First-principles data

Q: What does r²SCAN give for Na2FeOsO6 [C2/m]?
A: The mean atomic spin moment of iron including its induced spin density is 3.99 Bohr magnetons.

Q: What does r²SCAN give for a (103) slab of Ba2IrO4 [I41/acd] (BaO2 termination above Ir)?
A: The outward relaxation of surface O atoms relative to the slab center is -0.07 Å and the outward relaxation of surface Ba atoms relative to the slab center is -0.11 Å.